DFT results

Task: estimate the r2SCAN meta-GGA result for MgBe2Se3 [Cc].
Answer: largest longitudinal e 0.08 C/m², largest longitudinal d 1.1 pC/N, largest shear d 1.8 pC/N, size of hydrostatic d 0.4 pC/N, largest longitudinal g 16.0 mV m/N and largest thickness coupling k2 0.1 %

Q: What does r²SCAN+rVV10 and r²SCAN give for TiP2S6 [R3]?
A: The largest longitudinal e is 0.05 C/m², the largest longitudinal d is 2.4 pC/N, the largest shear d is 6.2 pC/N, the size of hydrostatic d is 0.4 pC/N, the largest longitudinal g is 24.4 mV m/N and the largest thickness coupling k2 is 0.1 %.